- Rb2GeTeO6 (space group R3): PBEsol, with HSE06's band energies weighted hole mobility, the mobility times the density-of-states mass to the power 3/2 62 cm²/(V s), hole mobility in the basal plane, where the crystal is tetragonal, trigonal or hexagonal 1 cm²/(V s)